Computed values

At the r²SCAN level, CuNiO2 [C2/m] shows a magnetic moment of 0.00 μB/atom.

According to r2SCAN+rVV10, monoclinic Ga<sub>2</sub>LiBrCl<sub>6</sub> [Cc] has a magnetic moment of 0.00 μB/atom.

According to r²SCAN, SrGe3 [Pm-3m] has a magnetic moment of 0.00 μB/atom.

According to r2SCAN+rVV10, trigonal CdMgSrP<sub>2</sub> [P3m1] has a magnetic moment of 0.00 μB/atom.

According to GGA-PBE, PbGeTe2 [R3m] has a magnetic moment of 0.00 μB/atom.

According to GGA-PBE, V2Be [I4/mmm] has a magnetic moment of 0.00 μB/atom.

At the r2SCAN+rVV10 level, tetragonal AuTlO [I-4m2] shows a magnetic moment of 0.00 μB/atom.

According to r2SCAN+rVV10, monoclinic MnCuP<sub>2</sub>S<sub>6</sub> [C2] has a magnetic moment of 0.00 μB/atom.